CSi7 (space group P-4m2, no. 115) | GFN1-xTB (tight binding) | volume: 18.8 Å³ per atom
Zn8O2(BO3)3(OH)3 (space group R32) | r²SCAN | volume: 12.0 Å³ per atom
Nb2Mo3O14 (space group Pmn2_1, no. 31) | r²SCAN | volume: 14.2 Å³ per atom
CsTlGeOSe2 (space group C2/m) | r2SCAN+rVV10 | volume: 29.5 Å³ per atom
Cu2InGa4 (space group C2/m), -3% biaxial strain in the (100) plane | PBEsol | volume: 16.5 Å³ per atom
AcMnIO6 (space group P312) | r²SCAN | volume: 14.7 Å³ per atom
NaRh(CO3)2 (space group R-3) | r²SCAN | volume: 10.3 Å³ per atom
Zn4SiS6 (space group Cc, no. 9) | r²SCAN | volume: 19.7 Å³ per atom
VNiPt (space group Pmmn, no. 59) | r²SCAN | volume: 12.9 Å³ per atom
LaMgIn2Al (space group I-4m2) | r²SCAN | volume: 25.2 Å³ per atom
LaSe2 (space group P4bm) | r2SCAN+rVV10 | volume: 25.9 Å³ per atom
NiAu3Al8 (space group Pm-3m, no. 221) | LDA | volume: 16.9 Å³ per atom